First-principles data

crystal; space group; functional; remark; result
WTi4; R-3m; PET-OMat-S (machine-learned potential); -; volume of the unit cell (hexagonal axes, 15 atoms) 251.7 Å³
SnK2CsBS5; P-1; r2SCAN+rVV10; -; "conventional cell volume (20 atoms) 565.8 Å³; volume per atom 28.29 Å³"
SnSi2Ge2; Cm; PBEsol; -; "conventional cell volume 472.8 Å³; number of formula units Z 4"
GeSb2Se4; I-4m2; LDA; -; volume of the unit cell (14 atoms) 350.4 Å³
Rh4Ga2O9; P-3c1; HSE06; -; cell volume (Z = 2) 305.4 Å³
AlInSb2; Cm; AM05; doubtful: it relaxed to a cell whose proportions differ from the given one's by over 8%; "unit cell volume (8 atoms) 199.8 Å³; volume per atom 24.97 Å³"
TiHfN; P4/nmm; r²SCAN; -; "unit cell volume (Z = 2) 81.91 Å³; volume per atom 13.65 Å³"
Cu2AgKBr4; I222; HSE06; -; "cell volume 488.5 Å³; number of atoms in the cell 16"
AlLuSi; Cmcm; r²SCAN; -; "unit cell volume 220.1 Å³; number of atoms in the cell 12"
CaSnSe2; R-3m; PBE; -; unit cell volume (hexagonal axes, 12 atoms) 331.3 Å³
Bi2VZr3Ti3; P-62m; SOGGA; -; "unit-cell volume (9 atoms) 180.2 Å³; volume per atom 20.02 Å³"
SnPbEuLi5; P4/mmm; r²SCAN; -; "unit-cell volume (Z = 1) 165.4 Å³; volume per atom 20.68 Å³"
NiNO2F6; Cmmm; r2SCAN+D3(BJ); -; "unit cell volume 225.2 Å³; number of atoms in the cell 20; volume per atom 11.26 Å³"
ferroelectric NaNO2; -; r2SCAN+rVV10; -; "volume of the unit cell 100.8 Å³; number of formula units Z 2; volume per atom 12.60 Å³"
BiAg2LiSe4; I-4; SOGGA; -; cell volume (16 atoms) 419.9 Å³
HfVO4; P21/c; PBEsol; -; "unit cell volume 133.5 Å³; number of atoms in the cell 12"